Computed values

Within r²SCAN+rVV10, monoclinic Ba<sub>3</sub>Bi<sub>2</sub>Se<sub>6</sub> (C2/m, No. 12) is found to have an electrons per atom (filled shells, Ba 5p) of 6.0, a band centre from the valence band top (filled shells, Ba 5p) of -12.20 eV, an electrons per atom (filled shells, Bi 6s) of 2.0, a band centre from the valence band top (filled shells, Bi 6s) of -10.07 eV, an electrons per atom (filled shells, Bi 6p) of 2.3 and an electrons per atom (filled shells, Se 4p) of 5.0.